Computed values

* tetragonal Au3Pd12V [P4/mmm]: r²SCAN magnetic moment per formula unit 0.00 μB
* tetragonal InMgCu2Se4 [I-4]: r²SCAN magnetic moment per formula unit 0.00 μB
* cubic Ni4ReSc [F-43m]: HSE (remark: another spin order may be lower) magnetic moment per formula unit 4.28 μB
* MgFe2O4 [Fd-3m]: GGA-PBEsol (remark: not the ground state; doubtful) magnetic moment per formula unit 8.48 μB
* monoclinic Nb4Ta17Ti2MnS16 [Pm]: LDA magnetic moment per formula unit 0.00 μB
* orthorhombic LaBaSi2 [Cmcm]: r²SCAN magnetic moment per formula unit 0.00 μB
* rhombohedral PuY3K3S8 [R-3m]: r2SCAN+rVV10 magnetic moment per formula unit 4.00 μB
* tetragonal Bi2La2Ca [P4/mbm]: GGA-PBEsol magnetic moment per formula unit 0.00 μB
* YOs4B4 [P42/nmc]: GGA-PBE magnetic moment per formula unit 0.00 μB
* PrAsO4 [I41/a]: HSE (remark: other calculations of this phase find no net moment) magnetic moment per formula unit 2.00 μB
* cubic InPd2Se [Fm-3m]: r²SCAN magnetic moment per formula unit 0.00 μB
* tetragonal InReTi2Sc2 [P4/mmm]: GGA-PBEsol (remark: the magnetic order is undecided) magnetic moment per formula unit 0.00 μB
* orthorhombic Mn5Co4S8Cl2 [Pmm2]: r2SCAN+rVV10 (remark: the magnetic order is undecided) magnetic moment per formula unit 5.00 μB
* monoclinic MoNbS3 [P2_1/m]: r²SCAN magnetic moment per formula unit 0.00 μB
* Ba7Cu8PtSi16O48 [P1]: HSE (remark: the magnetic order is undecided) magnetic moment per formula unit 2.00 μB
* trigonal TiP2Se3S3 [P-3]: r²SCAN magnetic moment per formula unit 0.00 μB
* Zr4Au2C3 [P-3m1]: r²SCAN magnetic moment per formula unit 0.00 μB
* tetragonal AuZn4Cd11Te16 [I-42m]: r2SCAN+rVV10 magnetic moment per formula unit 0.00 μB
* tetragonal Cu6CoPt [P4/mmm]: revPBE (remark: another spin order may be lower) magnetic moment per formula unit 1.53 μB
* BaGaAl [P-6m2]: r²SCAN magnetic moment per formula unit 0.07 μB
* LuZrRhZn [P4/nmm]: r²SCAN magnetic moment per formula unit 0.00 μB
* orthorhombic CrSiTeO8 [C222_1]: r2SCAN+rVV10 magnetic moment per formula unit 0.00 μB
* As2CuO4 [P4/ncc]: GGA-PBEsol (remark: not the ground state) magnetic moment per formula unit 0.93 μB
* hexagonal Be3MgTeSe3 [P6_3mc]: r2SCAN+rVV10 magnetic moment per formula unit 0.00 μB